First-principles data

DFT (r2SCAN) predicts that cubic LiCrMnGe (space group F-43m, #216) has a unit cell volume of 219.8 Å³ and a number of formula units Z of 4.